Calculated properties

TiGeO4 (No. 119) by GGA-PBEsol => calculated min. direct gap 2.644 eV
Ge3Si (No. 156), biaxially strained by +1% in the (0001) plane by GW (G0W0@HSE06) => calculated min. direct gap 0.791 eV